Calculated properties

Within r2SCAN+rVV10 with HSE06 band edges, Al3Sc(111) on top of 4H-structured SiC(11−20) is found to have an n-type barrier height of 1.34 eV.

Within r²SCAN, SrAs2P (space group C2/m) is found to have an elastic constant C46 of 5.9 GPa.

orthorhombic La3Ru2Sn7 (space group Cmmm) was studied in r²SCAN, where its Fermi-level density of states g(EF) in the presence of SOC equals 0.55 per eV per atom.

A N dopant on a S site in tetragonal Cd2SeS (space group P-4m2) (at the defect's most favorable μ limit) was studied in r2SCAN+rVV10 with HSE06 band edges, where its formation energy for EF in the middle of the band gap equals 3.00 eV.

Within r²SCAN, orthorhombic Ra2Sc2O5 (space group Pbam) is found to have a density ρ of 6.98 g/cm3, an E_compound − E_competing phases of 22 meV per atom and an atomisation energy per atom of 6.12 eV atom⁻¹.

Within r2SCAN with HSE06 band edges, C49-TiSi2 on a CdS(0001) substrate (remark: this method failed a lab check: a barrier's change between two contacts on one III–V crystal; this method failed a lab check: a barrier's change between two nitrides or other such compounds on Si or Ge) is found to have an n-type barrier height of 0.11 eV and a p-type barrier height of 2.05 eV.

chalcopyrite BeSiSb2 (111) was studied in r2SCAN+rVV10 (remark: may be polar), where its surface energy γ equals 1.0 J/m2.

Within r²SCAN, hexagonal Zr6PdBi2 (space group P-62m) is found to have a K0 of 114 GPa.

Within r2SCAN with spin–orbit coupling, hole transport in hexagonal TbIr3B2 (space group P6/mmm) (remark: The undoped crystal's own electrons and holes change the coefficient by 10 μV/K or more up to 10²¹ per cm³ at 300 K, up to 10²¹ at 600 K and up to 10²¹ at 900 K, and the second set's often at heavier doping and lower temperature too. Those values, of which some even have their sign reversed, hang on the overlap, and on giving electrons and holes the same relaxation time. r2SCAN can close a real gap. In the DFT code and without spin-orbit coupling, HSE06 gives these bands no gap) is found to have a thermopower at 900 K for a doping level of 1e+18 cm⁻³ of -28 μV/K, a thermopower at 900 K for a doping level of 1e+19 cm⁻³ of -28 μV/K, a thermopower at 900 K for a doping level of 1e+20 cm⁻³ of -28 μV/K and a thermopower at 900 K for a doping level of 1e+21 cm⁻³ of -29 μV/K.

Within MACE-MPA-0 (machine-learned potential), ZrRu3Ge2Si2 (space group Pm) is found to have a modulus of rigidity (Hill average) of 39.25 GPa, a Young's modulus E in the Hill approximation of 108.2 GPa, a Hill-averaged Poisson ratio of 0.378, a longitudinal wave speed cL in a polycrystal of 4.928 km/s, an isotropic aggregate VS of 2.183 km/s and a Debye temperature derived from elastic moduli of 297.3 K.

Within r²SCAN, monoclinic VWMo (space group C2/m) is found to have an elastic constant C11 of 455 GPa, an elastic constant C12 of 166 GPa, an elastic constant C13 of 168 GPa, an elastic constant C22 of 395 GPa, an elastic constant C23 of 226 GPa and an elastic constant C33 of 399 GPa.

Within r²SCAN, a neutral In vacancy in Pd2MnIn (space group Fm-3m) (In-rich) is found to have a formation energy of 2.4 eV.

Within r2SCAN+rVV10, a NbB(010) (Cmcm)/TiC(100) (Fm-3m) stack is found to have an ideal work of separation of 3.74 J/m2, a closest atomic contact across the interface of 1.69 Å and a contact potential difference V_CPD of -0.513 eV.

orthorhombic K2CaI4 (space group Pbam) was studied in r2SCAN+rVV10, where its heat of formation equals -1.8 eV atom⁻¹.

Within TPSS, HfSn2SiO8 (space group Pmmn) (remark: doubtful: it includes the strain energy of another functional's geometry) is found to have a heat of formation of -2.4 eV atom⁻¹.

Within r²SCAN, orthorhombic Sr2NiRhSn4 (space group Amm2) is found to have a λ at the reflectance dip of 590 nm and a reflectance at the dip of 40 %.